DFT results

Task: estimate the DFT-r2SCAN result for Sr₃Au₄ in R-3, rhombohedral.
Answer: absorption of a small sphere in water (400 to 700 nm) 25 μm²/μm³ and absorption of a small sphere in water (700 to 1350 nm) 9.4 μm²/μm³

Q: What does r2SCAN+rVV10 give for CoRuSe2 in P-4m2?
A: The absorption of a small sphere in water (400 to 700 nm) is 15 μm²/μm³ and the absorption of a small sphere in water (700 to 1350 nm) is 3.7 μm²/μm³.